Simulation summary

Within r2SCAN + SOC, hexagonal La3TiAs5 (P6_3/mcm, hexagonal) (remark: The undoped crystal's own electrons and holes change the coefficient by 10 μV/K or more up to 10²¹ per cm³ at 300 K, up to 10²¹ at 600 K and up to 10²¹ at 900 K, and the second set's often at heavier doping and lower temperature too. Those values hang on the overlap, and on giving electrons and holes the same relaxation time. r2SCAN can close a real gap. HSE06 gives these bands no gap) is found to have an intrinsic electrical conductivity divided by the relaxation time at room temperature of 200 ×10¹⁸ per Ω m s, an intrinsic electrical conductivity divided by the relaxation time at 600 K of 200 ×10¹⁸ per Ω m s and an intrinsic electrical conductivity divided by the relaxation time at 900 K of 200 ×10¹⁸ per Ω m s.
tetragonal SrCuNb2O6F (I-4m2, tetragonal) was studied in HSE06 + SOC, where its a-axis electrical conductivity per relaxation time σ/τ of the undoped material at 900 K equals 0.014 ×10¹⁸ per Ω m s.
Within HSE06 + SOC, orthorhombic Bi2Te3 (Fmm2, orthorhombic) is found to have an intrinsic electrical conductivity in the c direction divided by the relaxation time at room temperature of 0.13 ×10¹⁸ per Ω m s, an intrinsic electrical conductivity in the c direction divided by the relaxation time at 600 K of 1.9 ×10¹⁸ per Ω m s and an intrinsic electrical conductivity in the c direction divided by the relaxation time at 900 K of 5.2 ×10¹⁸ per Ω m s.
rhombohedral ordered Hf0.75Zr0.25S2 (R-3m, rhombohedral) was studied in r2SCAN + SOC (remark: The undoped crystal's own electrons and holes change the coefficient by 10 μV/K or more up to 10¹⁸ per cm³ at 900 K, and the second set's often at heavier doping and lower temperature too. Those values hang on the gap, and on giving electrons and holes the same relaxation time. r2SCAN usually makes a gap too narrow. HSE06 gives these bands a gap of 1.69 eV), where its intrinsic electrical conductivity divided by the relaxation time at 600 K equals 0.00013 ×10¹⁸ per Ω m s and its intrinsic electrical conductivity divided by the relaxation time at 900 K equals 0.011 ×10¹⁸ per Ω m s.
3R-CuInO2 was studied in r2SCAN + SOC (remark: The undoped crystal's own electrons and holes change the coefficient by 10 μV/K or more up to 10¹⁹ per cm³ at 600 K and up to 10²⁰ at 900 K, and the second set's often at heavier doping and lower temperature too. Those values, of which some even have their sign reversed, hang on the gap, and on giving electrons and holes the same relaxation time. r2SCAN usually makes a gap too narrow. HSE06 gives these bands a gap of 1.68 eV), where its intrinsic electrical conductivity divided by the relaxation time at 600 K equals 0.025 ×10¹⁸ per Ω m s and its intrinsic electrical conductivity divided by the relaxation time at 900 K equals 0.35 ×10¹⁸ per Ω m s.
triclinic MoTe4Br (P-1, triclinic) was studied in HSE06 + SOC, where its electrical conductivity per relaxation time σ/τ of the undoped material in its most conductive direction at 600 K equals 8.4e-05 ×10¹⁸ per Ω m s, its electrical conductivity per relaxation time σ/τ of the undoped material in its most conductive direction at 900 K equals 0.0088 ×10¹⁸ per Ω m s, its undoped σ/τ along the second-best conducting axis at 600 K equals 3.3e-05 ×10¹⁸ per Ω m s, its undoped σ/τ along the second-best conducting axis at 900 K equals 0.0035 ×10¹⁸ per Ω m s, its lowest principal conductivity over scattering time at 600 K without doping equals 2.4e-05 ×10¹⁸ per Ω m s and its lowest principal conductivity over scattering time at 900 K without doping equals 0.0029 ×10¹⁸ per Ω m s.
Within r2SCAN + SOC, KP (P212121) is found to have an intrinsic electrical conductivity divided by the relaxation time at 900 K of 0.0017 ×10¹⁸ per Ω m s.
Within r2SCAN + SOC, monoclinic ordered Zr0.5Ti0.5Se2 (P2/m, monoclinic) (remark: The undoped crystal's own electrons and holes change the coefficient by 10 μV/K or more up to 10¹⁹ per cm³ at 300 K, up to 10²⁰ at 600 K and up to 10²⁰ at 900 K, and the second set's often at heavier doping and lower temperature too. Those values hang on the overlap, and on giving electrons and holes the same relaxation time. r2SCAN can close a real gap. HSE06 gives these bands a gap of 0.23 eV) is found to have an electrical conductivity per relaxation time σ/τ of the undoped material in its most conductive direction at room temperature of 6.3 ×10¹⁸ per Ω m s, an electrical conductivity per relaxation time σ/τ of the undoped material in its most conductive direction at 600 K of 13 ×10¹⁸ per Ω m s, an electrical conductivity per relaxation time σ/τ of the undoped material in its most conductive direction at 900 K of 21 ×10¹⁸ per Ω m s, an undoped σ/τ along the second-best conducting axis at room temperature of 6.1 ×10¹⁸ per Ω m s, an undoped σ/τ along the second-best conducting axis at 600 K of 12 ×10¹⁸ per Ω m s and an undoped σ/τ along the second-best conducting axis at 900 K of 20 ×10¹⁸ per Ω m s.
Within HSE06 + SOC, monoclinic ZrTe3 (P2_1/m, monoclinic) is found to have an electrical conductivity per relaxation time σ/τ of the undoped material in its most conductive direction at room temperature of 580 ×10¹⁸ per Ω m s, an electrical conductivity per relaxation time σ/τ of the undoped material in its most conductive direction at 600 K of 570 ×10¹⁸ per Ω m s, an electrical conductivity per relaxation time σ/τ of the undoped material in its most conductive direction at 900 K of 570 ×10¹⁸ per Ω m s, an undoped σ/τ along the second-best conducting axis at room temperature of 100 ×10¹⁸ per Ω m s, an undoped σ/τ along the second-best conducting axis at 600 K of 100 ×10¹⁸ per Ω m s and an undoped σ/τ along the second-best conducting axis at 900 K of 100 ×10¹⁸ per Ω m s.
Within r2SCAN + SOC, Ag2HgGeTe3S (Cm) (remark: The undoped crystal's own electrons and holes change the coefficient by 10 μV/K or more up to 10¹⁹ per cm³ at 600 K and up to 10²⁰ at 900 K, and the second set's often at heavier doping and lower temperature too. Those values, of which some even have their sign reversed, hang on the gap, and on giving electrons and holes the same relaxation time. r2SCAN usually makes a gap too narrow. HSE06 gives these bands a gap of 0.62 eV) is found to have an electrical conductivity per relaxation time σ/τ of the undoped material in its most conductive direction at room temperature of 0.0069 ×10¹⁸ per Ω m s, an electrical conductivity per relaxation time σ/τ of the undoped material in its most conductive direction at 600 K of 0.31 ×10¹⁸ per Ω m s, an electrical conductivity per relaxation time σ/τ of the undoped material in its most conductive direction at 900 K of 1.7 ×10¹⁸ per Ω m s, an undoped σ/τ along the second-best conducting axis at room temperature of 0.0046 ×10¹⁸ per Ω m s, an undoped σ/τ along the second-best conducting axis at 600 K of 0.19 ×10¹⁸ per Ω m s and an undoped σ/τ along the second-best conducting axis at 900 K of 1.0 ×10¹⁸ per Ω m s.
Within r2SCAN + SOC, HfZr2Pd4Sb4 (I-42m) (remark: The undoped crystal's own electrons and holes change the coefficient by 10 μV/K or more up to 10¹⁸ per cm³ at 600 K and up to 10¹⁹ at 900 K, and the second set's often at heavier doping and lower temperature too. Those values hang on the gap, and on giving electrons and holes the same relaxation time. HSE06 gives these bands a gap of 0.77 eV) is found to have an a-axis electrical conductivity per relaxation time σ/τ of the undoped material at 600 K of 0.010 ×10¹⁸ per Ω m s, an a-axis electrical conductivity per relaxation time σ/τ of the undoped material at 900 K of 0.19 ×10¹⁸ per Ω m s, an intrinsic electrical conductivity in the c direction divided by the relaxation time at 600 K of 0.0090 ×10¹⁸ per Ω m s and an intrinsic electrical conductivity in the c direction divided by the relaxation time at 900 K of 0.19 ×10¹⁸ per Ω m s.
Within HSE06 + SOC, chalcopyrite BeGeAs2 is found to have an a-axis electrical conductivity per relaxation time σ/τ of the undoped material at 600 K of 4.7e-05 ×10¹⁸ per Ω m s, an a-axis electrical conductivity per relaxation time σ/τ of the undoped material at 900 K of 0.0045 ×10¹⁸ per Ω m s, an intrinsic electrical conductivity in the c direction divided by the relaxation time at 600 K of 3.3e-05 ×10¹⁸ per Ω m s and an intrinsic electrical conductivity in the c direction divided by the relaxation time at 900 K of 0.0033 ×10¹⁸ per Ω m s.
tetragonal ordered PtCd0.5Zn0.5 (P4/mmm, tetragonal) was studied in r2SCAN + SOC (remark: The undoped crystal's own electrons and holes change the coefficient by 10 μV/K or more up to 10²¹ per cm³ at 300 K, up to 10²¹ at 600 K and up to 10²¹ at 900 K, and the second set's often at heavier doping and lower temperature too. Those values hang on the overlap, and on giving electrons and holes the same relaxation time), where its a-axis electrical conductivity per relaxation time σ/τ of the undoped material at room temperature equals 840 ×10¹⁸ per Ω m s, its a-axis electrical conductivity per relaxation time σ/τ of the undoped material at 600 K equals 850 ×10¹⁸ per Ω m s, its a-axis electrical conductivity per relaxation time σ/τ of the undoped material at 900 K equals 850 ×10¹⁸ per Ω m s, its intrinsic electrical conductivity in the c direction divided by the relaxation time at room temperature equals 1200 ×10¹⁸ per Ω m s, its intrinsic electrical conductivity in the c direction divided by the relaxation time at 600 K equals 1200 ×10¹⁸ per Ω m s and its intrinsic electrical conductivity in the c direction divided by the relaxation time at 900 K equals 1200 ×10¹⁸ per Ω m s.
Within r2SCAN + SOC, orthorhombic TiPdGe (Pnma, orthorhombic) (remark: The undoped crystal's own electrons and holes change the coefficient by 10 μV/K or more up to 10²⁰ per cm³ at 300 K, up to 10²¹ at 600 K and up to 10²¹ at 900 K, and the second set's often at heavier doping and lower temperature too. Those values hang on the overlap, and on giving electrons and holes the same relaxation time. HSE06 gives these bands no gap) is found to have an a-axis electrical conductivity per relaxation time σ/τ of the undoped material at room temperature of 10 ×10¹⁸ per Ω m s, an a-axis electrical conductivity per relaxation time σ/τ of the undoped material at 600 K of 17 ×10¹⁸ per Ω m s, an a-axis electrical conductivity per relaxation time σ/τ of the undoped material at 900 K of 24 ×10¹⁸ per Ω m s, a σbb/τ at zero doping and T = 300 K of 16 ×10¹⁸ per Ω m s, a σbb/τ at zero doping and T = 600 K of 25 ×10¹⁸ per Ω m s and a σbb/τ at zero doping and T = 900 K of 35 ×10¹⁸ per Ω m s.
Ti2ReB2 (P4/mbm) was studied in r2SCAN + SOC (remark: The undoped crystal's own electrons and holes change the coefficient by 10 μV/K or more up to 10²¹ per cm³ at 300 K, up to 10²¹ at 600 K and up to 10²¹ at 900 K, and the second set's often at heavier doping and lower temperature too. Those values hang on the overlap, and on giving electrons and holes the same relaxation time. r2SCAN can close a real gap. HSE06 gives these bands no gap), where its a-axis electrical conductivity per relaxation time σ/τ of the undoped material at room temperature equals 180 ×10¹⁸ per Ω m s, its a-axis electrical conductivity per relaxation time σ/τ of the undoped material at 600 K equals 190 ×10¹⁸ per Ω m s, its a-axis electrical conductivity per relaxation time σ/τ of the undoped material at 900 K equals 190 ×10¹⁸ per Ω m s, its intrinsic electrical conductivity in the c direction divided by the relaxation time at room temperature equals 520 ×10¹⁸ per Ω m s, its intrinsic electrical conductivity in the c direction divided by the relaxation time at 600 K equals 530 ×10¹⁸ per Ω m s and its intrinsic electrical conductivity in the c direction divided by the relaxation time at 900 K equals 540 ×10¹⁸ per Ω m s.
Within HSE06 + SOC, Sc2Te3 (Fddd) is found to have an intrinsic electrical conductivity in the c direction divided by the relaxation time at room temperature of 0.014 ×10¹⁸ per Ω m s, an intrinsic electrical conductivity in the c direction divided by the relaxation time at 600 K of 0.48 ×10¹⁸ per Ω m s and an intrinsic electrical conductivity in the c direction divided by the relaxation time at 900 K of 1.9 ×10¹⁸ per Ω m s.
Within r2SCAN + SOC, tetragonal Ag2CdSiSe4 (I-42m, tetragonal) (remark: The undoped crystal's own electrons and holes change the coefficient by 10 μV/K or more up to 10¹⁹ per cm³ at 900 K, and the second set's often at heavier doping and lower temperature too. Those values hang on the gap, and on giving electrons and holes the same relaxation time. r2SCAN usually makes a gap too narrow. HSE06 gives these bands a gap of 1.40 eV) is found to have an intrinsic electrical conductivity divided by the relaxation time at 600 K of 0.0024 ×10¹⁸ per Ω m s and an intrinsic electrical conductivity divided by the relaxation time at 900 K of 0.060 ×10¹⁸ per Ω m s.
Within r2SCAN + SOC, rhombohedral CdInSbSe (R3m, rhombohedral) (remark: The undoped crystal's own electrons and holes change the coefficient by 10 μV/K or more up to 10¹⁸ per cm³ at 300 K, up to 10¹⁹ at 600 K and up to 10²⁰ at 900 K, and the second set's often at heavier doping and lower temperature too. Those values, of which some even have their sign reversed, hang on the gap, and on giving electrons and holes the same relaxation time. r2SCAN usually makes a gap too narrow. HSE06 gives these bands a gap of 0.18 eV) is found to have an intrinsic electrical conductivity divided by the relaxation time at room temperature of 0.40 ×10¹⁸ per Ω m s, an intrinsic electrical conductivity divided by the relaxation time at 600 K of 1.2 ×10¹⁸ per Ω m s and an intrinsic electrical conductivity divided by the relaxation time at 900 K of 2.2 ×10¹⁸ per Ω m s.
rhombohedral ZnSnAs2 (R3m, rhombohedral) was studied in HSE06 + SOC, where its intrinsic electrical conductivity divided by the relaxation time at room temperature equals 0.31 ×10¹⁸ per Ω m s, its intrinsic electrical conductivity divided by the relaxation time at 600 K equals 1.3 ×10¹⁸ per Ω m s and its intrinsic electrical conductivity divided by the relaxation time at 900 K equals 3.0 ×10¹⁸ per Ω m s.
Within r2SCAN + SOC, γ-GeSe (P63mc) (remark: The undoped crystal's own electrons and holes change the coefficient by 10 μV/K or more up to 10¹⁹ per cm³ at 300 K, up to 10²⁰ at 600 K and up to 10²⁰ at 900 K, and the second set's often at heavier doping and lower temperature too. Those values, of which some even have their sign reversed, hang on the gap, and on giving electrons and holes the same relaxation time. r2SCAN usually makes a gap too narrow. HSE06 gives these bands a gap of 0.21 eV) is found to have an a-axis electrical conductivity per relaxation time σ/τ of the undoped material at room temperature of 0.61 ×10¹⁸ per Ω m s, an a-axis electrical conductivity per relaxation time σ/τ of the undoped material at 600 K of 3.7 ×10¹⁸ per Ω m s, an a-axis electrical conductivity per relaxation time σ/τ of the undoped material at 900 K of 8.7 ×10¹⁸ per Ω m s, an intrinsic electrical conductivity in the c direction divided by the relaxation time at room temperature of 0.53 ×10¹⁸ per Ω m s, an intrinsic electrical conductivity in the c direction divided by the relaxation time at 600 K of 2.5 ×10¹⁸ per Ω m s and an intrinsic electrical conductivity in the c direction divided by the relaxation time at 900 K of 4.9 ×10¹⁸ per Ω m s.
Within r2SCAN + SOC, rhombohedral Bi2Se2S (R3m, rhombohedral) (remark: The undoped crystal's own electrons and holes change the coefficient by 10 μV/K or more up to 10¹⁸ per cm³ at 300 K, up to 10¹⁹ at 600 K and up to 10²⁰ at 900 K, and the second set's often at heavier doping and lower temperature too. Those values, of which some even have their sign reversed, hang on the gap, and on giving electrons and holes the same relaxation time. r2SCAN usually makes a gap too narrow. HSE06 gives these bands a gap of 0.38 eV) is found to have an a-axis electrical conductivity per relaxation time σ/τ of the undoped material at room temperature of 0.015 ×10¹⁸ per Ω m s, an a-axis electrical conductivity per relaxation time σ/τ of the undoped material at 600 K of 0.51 ×10¹⁸ per Ω m s, an a-axis electrical conductivity per relaxation time σ/τ of the undoped material at 900 K of 2.2 ×10¹⁸ per Ω m s, an intrinsic electrical conductivity in the c direction divided by the relaxation time at room temperature of 0.0043 ×10¹⁸ per Ω m s, an intrinsic electrical conductivity in the c direction divided by the relaxation time at 600 K of 0.12 ×10¹⁸ per Ω m s and an intrinsic electrical conductivity in the c direction divided by the relaxation time at 900 K of 0.47 ×10¹⁸ per Ω m s.
Within HSE06 + SOC, rhombohedral ordered Cd0.2Zn0.8Se (R3m, rhombohedral) is found to have an a-axis electrical conductivity per relaxation time σ/τ of the undoped material at 900 K of 5.9e-05 ×10¹⁸ per Ω m s and an intrinsic electrical conductivity in the c direction divided by the relaxation time at 900 K of 5e-05 ×10¹⁸ per Ω m s.
monoclinic Nb2PdSe2S4 (C2/m, monoclinic) was studied in r2SCAN + SOC (remark: The undoped crystal's own electrons and holes change the coefficient by 10 μV/K or more up to 10²¹ per cm³ at 300 K, up to 10²¹ at 600 K and up to 10²¹ at 900 K, and the second set's often at heavier doping and lower temperature too. Those values, of which some even have their sign reversed, hang on the overlap, and on giving electrons and holes the same relaxation time. r2SCAN can close a real gap), where its intrinsic electrical conductivity divided by the relaxation time at room temperature equals 85 ×10¹⁸ per Ω m s, its intrinsic electrical conductivity divided by the relaxation time at 600 K equals 82 ×10¹⁸ per Ω m s and its intrinsic electrical conductivity divided by the relaxation time at 900 K equals 80 ×10¹⁸ per Ω m s.
Within r2SCAN + SOC, tetragonal Ag2MgGeSe4 (I-4, tetragonal) (remark: The undoped crystal's own electrons and holes change the coefficient by 10 μV/K or more up to 10¹⁸ per cm³ at 900 K, and the second set's often at heavier doping and lower temperature too. Those values hang on the gap, and on giving electrons and holes the same relaxation time. r2SCAN usually makes a gap too narrow. HSE06 gives these bands a gap of 1.54 eV) is found to have an intrinsic electrical conductivity divided by the relaxation time at 600 K of 0.00036 ×10¹⁸ per Ω m s and an intrinsic electrical conductivity divided by the relaxation time at 900 K of 0.017 ×10¹⁸ per Ω m s.